Crystal; Symmetry; System; experiment; Functional; Remark; Result
Ba7B4Se13; C2/c, monoclinic; -; -; r2SCAN+rVV10; -; "slope of Eg versus pressure -63.9 meV/GPa; theoretical band gap volume deformation potential 2.11 eV; theoretical slope of the minimum direct gap vs. ln(V/V0) 1.94 eV; bulk modulus B 33.1 GPa"
rock-salt TlCl; Fm-3m, cubic; +2% (110) biaxial strain, out-of-plane dimension fixed; unstrained TlCl (Pm-3m): smallest direct gap = 3.42 eV; DD-r2SCANH; -; theoretical min. direct gap 3.857 eV
CdMoTeO6; P-421m; -; -; r2SCAN+rVV10; without LO-TO splitting; highest-frequency Γ mode without LO–TO splitting 967 cm⁻¹
C15H12N2OS; P-1; -; -; r2SCAN+rVV10 shifted to the HSE06 gap; -; "index of refraction at 30° to the a-axis for a wavelength of 589 nm 1.60; principal refractive index at 589 nm (axis inclined 38° to c) 2.20; principal refractive index at 589 nm (33° from b) 2.88"